{"formula": "orthorhombic HfVNi4", "sg": "Pmmn", "xc": "PET-OMat-S (machine-learned potential)", "cell volume (12 atoms) [Å³]": 154.3}
{"formula": "monoclinic Te2PtS6", "sg": "C2/m", "xc": "rev-vdW-DF2", "volume of the unit cell [Å³]": 419.6, "number of formula units Z": 2}
{"formula": "C40 niobium digermanide", "xc": "DFT-LDA", "unit cell volume (9 atoms) [Å³]": 139.9}
{"formula": "rhombohedral SrCaNI", "sg": "R-3m", "xc": "r2SCAN meta-GGA", "cell volume (hexagonal axes) [Å³]": 596.2, "number of atoms in the cell": 24}